{"compound": "Hf₄InAlC₂", "space_group": "P6̄m2", "method": "DFT-r2SCAN", "Drude plasma energy ħΩ_p [eV]": 4.19, "rms band velocity at the Fermi level [×10⁵ m/s]": 6.74, "product of electrical resistivity ρ and carrier mean free path λ [×10⁻¹⁶ Ω m²]": 19.3, "lowest Drude plasma frequency [eV]": 2.06, "maximum plasma frequency [eV]": 4.92, "resistivity–mean free path product along the best axis [×10⁻¹⁶ Ω m²]": 14.5}
{"compound": "FeCo3", "space_group": "I4/mmm", "method": "DFT-r2SCAN", "Drude plasma energy ħΩ_p [eV]": 7.00, "rms band velocity at the Fermi level [×10⁵ m/s]": 5.88, "product of electrical resistivity ρ and carrier mean free path λ [×10⁻¹⁶ Ω m²]": 7.20, "lowest Drude plasma frequency [eV]": 6.86, "maximum plasma frequency [eV]": 7.07, "resistivity–mean free path product along the best axis [×10⁻¹⁶ Ω m²]": 6.77}
{"compound": "Ca₆MgZn₅", "space_group": "Cmmm", "method": "DFT-r2SCAN", "Drude plasma energy ħΩ_p [eV]": 4.95, "rms band velocity at the Fermi level [×10⁵ m/s]": 6.14, "product of electrical resistivity ρ and carrier mean free path λ [×10⁻¹⁶ Ω m²]": 13.2, "lowest Drude plasma frequency [eV]": 4.69, "maximum plasma frequency [eV]": 5.35, "resistivity–mean free path product along the best axis [×10⁻¹⁶ Ω m²]": 11.6}
{"compound": "Zr₂Ni₉In", "space_group": "P4/mmm", "method": "DFT-r2SCAN", "Drude plasma energy ħΩ_p [eV]": 2.26, "rms band velocity at the Fermi level [×10⁵ m/s]": 2.27, "product of electrical resistivity ρ and carrier mean free path λ [×10⁻¹⁶ Ω m²]": 28.2, "lowest Drude plasma frequency [eV]": 2.08, "maximum plasma frequency [eV]": 2.35, "resistivity–mean free path product along the best axis [×10⁻¹⁶ Ω m²]": 26.3}